Calculated properties

1. Y₂FeRu₃ intermetallic (R-3m): r²SCAN volume of the conventional unit cell (hexagonal axes) 313.6 Å³, number of atoms in the cell 18, volume per atom 17.42 Å³
2. AcAsO (P222₁): r²SCAN unit-cell volume 295.2 Å³, number of atoms in the cell 12
3. Sc₂Cu₂In intermetallic (P4/mbm): r2SCAN+rVV10 cell volume 176.8 Å³, number of formula units Z 2, volume per atom 17.68 Å³
4. RbVTeO₆ (Ima2): r2SCAN+rVV10 cell volume V (36 atoms) 499.3 Å³
5. NaLiMg₂As₂ (sodium lithium magnesium arsenide) (P-4m2): r2SCAN+rVV10 cell volume V 126.2 Å³, number of atoms in the cell 6
6. Nb₂Ru₅Ir intermetallic (Pbam): r²SCAN conventional cell volume (Z = 2) 232.8 Å³
7. LiC₂N₃ (Cmc2₁): r²SCAN conventional cell volume 147.8 Å³, number of formula units Z 4
8. cubic perovskite SrZrO₃: MACE-MPA-0 (machine-learned potential) unit cell volume 73.90 Å³, number of atoms in the cell 5, volume per atom 14.78 Å³